- AgGaP₂S₆ [C2, monoclinic], electrons as charge carriers: r2SCAN + SOC highest power factor over relaxation time (300 K) 5.6 ×10¹⁰ W/(m K² s), highest power factor over relaxation time (600 K) 11 ×10¹⁰ W/(m K² s), highest power factor over relaxation time (900 K) 16 ×10¹⁰ W/(m K² s)
- Zr₂Pd₂AlBi [I4̄2d, tetragonal], hole carriers: r2SCAN + SOC (remark: The undoped crystal's own electrons and holes change the coefficient by 10 μV/K or more up to 10¹⁹ per cm³ at 600 K and up to 10²⁰ at 900 K, and the second set's often at heavier doping and lower temperature too. Those values, of which some even have their sign reversed, hang on the gap, and on giving electrons and holes the same relaxation time. HSE06 gives these bands a gap of 0.68 eV) highest power factor over relaxation time (300 K) 17 ×10¹⁰ W/(m K² s), highest power factor over relaxation time (600 K) 36 ×10¹⁰ W/(m K² s), highest power factor over relaxation time (900 K) 43 ×10¹⁰ W/(m K² s)